DFT results

- ScB₃O₆ (C2, No. 5): r²SCAN+rVV10 unit cell volume (Z = 2) 224.6 Å³
- Cu₂CoSc₃ (P2/m, No. 10): SevenNet-l3i5 (machine-learned potential) cell volume 99.40 Å³, number of atoms in the cell 6